SnNi (P6_3/mmc, hexagonal)
functional: r²SCAN
density: 8.67 g/cm³
energy above competing phases: -20 meV/atom
cohesive energy: 4.17 eV/atom
states at Fermi level: 0.49 per eV per atom

InSrC6Se2 (P3, trigonal)
functional: r²SCAN+rVV10
density: 3.96 g/cm³
energy above competing phases: 54 meV/atom
cohesive energy: 6.18 eV/atom
states at Fermi level: 0.01 per eV per atom

Ta6Ba3Si4O26 (P-62m, hexagonal)
functional: r²SCAN
density: 6.15 g/cm³
energy above competing phases: -29 meV/atom
cohesive energy: 6.98 eV/atom

Mn3Cu2O8 (C2/m, monoclinic)
functional: r²SCAN
density: 4.86 g/cm³
cohesive energy: 4.59 eV/atom
states at Fermi level: 0.077 per eV per atom
observed: density 5.23 g/cm³ (monoclinic, single crystal, directly measured density, not X-ray)

ordered Mo0.125W0.875 (Im-3m, cubic)
functional: GGA-PBEsol
density: 18.36 g/cm³
mean distance to the nearest neighbour: 2.728 Å
lattice constant a: 6.301 Å
mean distance from the Mo site to its 8 nearest neighbours: 2.728 Å

Ni2SrO4Br (P2_1/m, monoclinic)
functional: r²SCAN+rVV10
density: 4.60 g/cm³
energy above competing phases: -10 meV/atom
cohesive energy: 4.70 eV/atom

Nb6Mg3O11 (P-3m1, trigonal)
functional: GGA-PBE
density: 5.55 g/cm³
energy above competing phases: -9 meV/atom
cohesive energy: 6.47 eV/atom

CuYbGe (P6_3/mmc, hexagonal)
functional: r²SCAN
density: 8.94 g/cm³
cohesive energy: 3.88 eV/atom
states at Fermi level: 1.58 per eV per atom
observed: CuYbGe (hexagonal): density 9.49 g/cm³ (298 K)

AlPCl8 (P-4, tetragonal)
functional: GGA-PBE
density: 1.42 g/cm³
energy above competing phases: -75 meV/atom
cohesive energy: 2.91 eV/atom

tetragonal GeS2 (I-42d)
functional: r²SCAN+rVV10
density: 3.25 g/cm³
energy above competing phases: -118 meV/atom
cohesive energy: 3.80 eV/atom
observed: GeS2 (orthorhombic, Fdd2): density 3.01 g/cm³; GeS2 (phase not stated): cohesive energy 3.63 eV per atom (heats of formation)

EuBr2 (P4_2/mnm, tetragonal)
functional: r²SCAN
density: 4.50 g/cm³
energy above competing phases: 36 meV/atom
cohesive energy: 3.90 eV/atom
observed: EuBr2 (P4/n): density 5.44 g/cm³

ordered Ga0.5Al0.5Br2 (I4_1/a, tetragonal)
functional: r²SCAN+D4
density: 3.72 g/cm³
energy above competing phases: 28 meV/atom